First-principles data

According to HSE06 hybrid DFT, Sr2PdPtAg2Ge4 [C222, orthorhombic] has a unit cell volume of 413.4 Å³ and a number of formula units Z of 2. At the r2SCAN+rVV10 level, Sr3BiP [Pm-3m] shows a unit cell volume of 188.2 Å³ and a number of formula units Z of 1. At the GGA-PBEsol level, VZnHgGa [Pmmm, orthorhombic] shows a unit-cell volume (Z = 1) of 61.39 Å³. At the DFT-LDA level, Tl2PtIBr5 [I4mm, tetragonal] shows a unit cell volume of 510.6 Å³, a number of atoms in the cell of 18 and a volume per atom of 28.37 Å³.